DFT results

Q: What does RPBE give for zinc-blende CdTe (F-43m)?
A: The electron effective mass m* is 0.07 mₑ.
Experiment gives it an electron mass of 0.11 m_e (zincblende, 300 K).

Q: What does r²SCAN+D4 give for Cd2Cl6Hg (P-1)?
A: The electron effective mass m* is 0.59 mₑ.

Q: What does DFT-r2SCAN give for rock salt BrCs (Fm-3m)?
A: The electron effective mass m* is 0.37 mₑ.

Task: estimate the DFT-r2SCAN result for BInN2 (P-4m2).
Answer: electron effective mass m* 0.18 mₑ